Calculated properties

* DyN0.39O0.91/4H-SiC interface: dielectric-dependent PBE0 (remark: a learned potential made the glass; 4f levels left out) calculated E_g of the dielectric 3.223 eV
* Ga0.9Mg0.1O1.45/Ge interface: dielectric-dependent PBE0 (remark: a learned potential made the glass; this method failed its lab check) calculated E_g of the dielectric 4.827 eV